With GFN1-xTB (tight binding), we obtain for trigonal InAl2P3 [P3m1] a unit cell volume of 138.6 Å³, a number of atoms in the cell of 6 and a volume per atom of 23.10 Å³.